First-principles data

Q: What does r2SCAN with HSE06 band edges give for K_Ba in Ba4PtTi2O10 (Cmce) (8f site at (0, 0.23, 0.1)) (remark: further charges may be stable)?
A: The zero phonon line (electron capture at charge 0) is 2.95 eV, the relaxation energy (electron capture at charge 0) is 0.77 eV, the mean phonon energy (electron capture at charge 0) is 69 meV, the lower bound on the Huang Rhys factor (electron capture at charge 0) is 11.1, the classical barrier to nonradiative capture (electron capture at charge 0) is 1.56 eV and the emission peak if radiative (electron capture at charge 0) is 2.18 eV.

Q: What does HSE06 give for Ta_Hf-La_Hf in monoclinic HfO2?
A: The net spin moment (charge +1) is 1 μB, the net spin moment (charge 0) is 0 μB, the net spin moment (charge -1) is 1 μB and the net spin moment (charge -2) is 2 μB.

Task: estimate the r2SCAN result for Y2ScPd2 (P4/mbm).
Answer: volume 22.8 Å³/atom

Q: What does r2SCAN give for BaHo2PdO5 (P4/mbm) (at 600 K)?
A: The frequency below which heat is carried (50%) is 64 cm-1 and the frequency below which heat is carried (90%) is 384 cm-1.